Computed values

RhCu2Al2 (R3m) by SevenNet-l3i5 (machine-learned potential) → volume of the unit cell (hexagonal axes) 207.1 Å³, number of atoms in the cell 15
Ca3Co2TiO8 (P21) by PBE+U → volume of the unit cell 339.4 Å³, number of formula units Z 2
Ir3PtAl4 (Pmmm) by N12 → volume of the unit cell 108.7 Å³, number of atoms in the cell 8, volume per atom 13.59 Å³
rhombohedral barium metatitanate (R3m) by PBEsol → volume of the unit cell (hexagonal axes) 190.4 Å³, number of atoms in the cell 15, volume per atom 12.69 Å³
Rb4H2S (I41/amd) by r2SCAN+rVV10 → volume of the unit cell (28 atoms) 896.0 Å³, volume per atom 32.00 Å³
Ga6Al2TeSe7 (P3m1) by PET-OMat-S+D3(BJ) (machine-learned potential) → volume of the unit cell (16 atoms) 402.2 Å³
HfCoIrSi2 (Cmme) by PET-OMat-S (machine-learned potential) → volume of the unit cell (20 atoms) 290.7 Å³
Li3BC2 (C2/m) by r2SCAN → volume of the unit cell 689.8 Å³, number of atoms in the cell 72
ZnCoSe2 (P-4m2) by r2SCAN+rVV10 (remark: not the ground state) → volume of the unit cell (4 atoms) 87.45 Å³
Co3In (P4/nmm) by r2SCAN → volume of the unit cell 697.0 Å³, number of atoms in the cell 48
Zn5Al3CrTa3N12 (Pc) by r2SCAN → volume of the unit cell (48 atoms) 577.9 Å³, volume per atom 12.04 Å³
Ba3ZrTi2O9 (P4/mmm) by PBEsol → volume of the unit cell (Z = 1) 198.8 Å³
lenaite (silver iron disulfide) by r2SCAN+rVV10 → volume of the unit cell 327.0 Å³, number of formula units Z 4, volume per atom 20.44 Å³
TaWS2Se2 (C2/m) by LDA → volume of the unit cell (Z = 2) 225.7 Å³
Li4Cu2Se3 (Immm) by r2SCANh → volume of the unit cell 304.2 Å³, number of atoms in the cell 18
Ga4PAs2Sb (Cm) by PET-MAD-S 1.6+D3(BJ) (machine-learned potential) → volume of the unit cell (16 atoms) 371.0 Å³, volume per atom 23.19 Å³